Sr4Sn4O11 (space group Pm) by hybrid DFT (HSE06) → theoretical bandgap 0.63 eV
FrRuCl6 (space group R-3) by MS-PBEl (remark: not the ground state) → theoretical bandgap 1.00 eV
CuBiZrS₄ (space group Imma, no. 74), 1 GPa by hybrid DFT (HSE06) → theoretical bandgap 0.93 eV
NaBa₃NbO₆ (space group R3̄c, no. 167) by hybrid DFT (HSE06) → theoretical bandgap 4.64 eV
MgNi(101̄0) (space group P6₃/mmc, no. 194), thickness t = 8.6 Å by hybrid DFT (HSE06) → theoretical bandgap 0.00 eV
C₈H₁₂FNO₄S (space group P1̄, no. 2) by hybrid DFT (HSE06) → theoretical bandgap 4.60 eV
Ga₃Bi (space group Pm3̄m, no. 221) by DFT (r2SCAN) → theoretical bandgap 0.00 eV
Rb₂Tl₂GeO₄ (space group P2₁/m, no. 11) by hybrid DFT (HSE06) → theoretical bandgap 2.44 eV